DFT results

We ran r2SCAN on KSi3VO9 (P-6c2, No. 188) and found that its net magnetic moment is 0.00 μB per formula unit.
We ran r2SCAN on lanthanum indium germanide (La2InGe2) (P4/mbm, No. 127) and found that its total spin moment is 0.00 μB/formula unit.
We ran r²SCAN+rVV10 on barium tin iodide (Ba2SnI6) (P-3, No. 147) and found that its total magnetic moment is 0.00 μB per formula unit.
We ran r²SCAN+rVV10 on LiMn2ScSe4 (P21/c) and found that its magnetic moment is 0.00 μB/formula unit.